Simulation summary

[r2SCAN] HgCu4Sm in F-43m, No. 216 (remark: 4f moments left out): net moment = 0.00 μB per formula unit
[PBE] BeEuCs4Te4 in I222, No. 23: net moment = 7.0 μB per formula unit
[r2SCAN+rVV10] PdZr5Mo12O48 in P-3: net moment = 0.00 μB per formula unit
[r2SCAN] K3MgIrH6 in R-3m: net moment = 1.60 μB per formula unit
[r2SCAN+U] V4SrO9 in P4/n, No. 85: net moment = 0.00 μB per formula unit
[r2SCAN] ZrTlCsTe3 in P21/c, No. 14: net moment = 0.00 μB per formula unit
[HSE06] CoC4N2H4Cl2 in Cmmm, No. 65 (remark: other calculations of this phase find no net moment): net moment = 1.00 μB per formula unit
[r2SCAN+SOC] MnCrHf2 in Fm-3m, No. 225 (remark: another spin order may be lower): net moment = 2.75 μB per formula unit
[r2SCAN+U+rVV10] Sr2CuTeO6 in I4/m: net moment = 0.00 μB per formula unit
[r2SCAN+U+rVV10] CrOCl (chromium(III) oxychloride) in Pmmn, No. 59: net moment = 3.0 μB per formula unit
[PBEsol] CoRh in P4/mmm, No. 123: net moment = 1.54 μB per formula unit
[r2SCAN] IrFeY in Imma, No. 74: net moment = 2.68 μB per formula unit
[r2SCAN] OsW2B2 in Pnnm, No. 58: net moment = 0.00 μB per formula unit
[r2SCAN] FeMn3B3C in Pm, No. 6 (remark: another spin order may be lower): net moment = 9.57 μB per formula unit
[r2SCAN+rVV10] CrMn2Te3 in P6322, No. 182: net moment = 4.00 μB per formula unit
[r2SCAN] ThNi2Se4 in I41/a, No. 88: net moment = 0.00 μB per formula unit